First-principles data

formula, space group, theory, result
Y6Ge2SbTe3, #12, r²SCAN+rVV10, energy above hull (E_hull) 0.0 meV/atom; cohesion energy 5.19 eV/atom; N(E_F) 0.20 per eV per atom; unenhanced Sommerfeld coefficient γ 5.6 mJ/(mol K²); calculated density 5.83 g cm⁻³; energy of formation including the spin-orbit interaction -1.478 eV/atom
Cr2Co9Ni, #123, r2SCAN, energy above hull (E_hull) 122 meV/atom; cohesion energy 4.40 eV/atom; N(E_F) 0.84 per eV per atom; unenhanced Sommerfeld coefficient γ 23.8 mJ/(mol K²); calculated density 8.73 g cm⁻³
CaLu2, #227, r2SCAN, energy above hull (E_hull) 238 meV/atom; cohesion energy 3.34 eV/atom; N(E_F) 1.30 per eV per atom; unenhanced Sommerfeld coefficient γ 9.18 mJ/(mol K²); calculated density 6.23 g cm⁻³
Ru5Si3, #193, r2SCAN, energy above hull (E_hull) 68 meV/atom; cohesion energy 6.11 eV/atom; N(E_F) 0.54 per eV per atom; unenhanced Sommerfeld coefficient γ 10.16 mJ/(mol K²); calculated density 9.30 g cm⁻³
Tm2Ru3Ge5, #72, r2SCAN, energy above hull (E_hull) 0.0 meV/atom; N(E_F) 0.14 per eV per atom; unenhanced Sommerfeld coefficient γ 3.4 mJ/(mol K²); calculated density 9.69 g cm⁻³
T2-phase Nb5GeB2, -, r2SCAN, energy above hull (E_hull) 0.0 meV/atom; cohesion energy 6.73 eV/atom; N(E_F) 0.37 per eV per atom; unenhanced Sommerfeld coefficient γ 7.04 mJ/(mol K²); calculated density 8.04 g cm⁻³
MnCoGe4, #87, r2SCAN, energy above hull (E_hull) 163 meV/atom; cohesion energy 3.87 eV/atom; N(E_F) 0.23 per eV per atom; unenhanced Sommerfeld coefficient γ 3.24 mJ/(mol K²); calculated density 7.40 g cm⁻³
YMg2Ga4, #15, r2SCAN, energy above hull (E_hull) 42 meV/atom; cohesion energy 3.09 eV/atom; N(E_F) 0.41 per eV per atom; unenhanced Sommerfeld coefficient γ 6.72 mJ/(mol K²); calculated density 4.95 g cm⁻³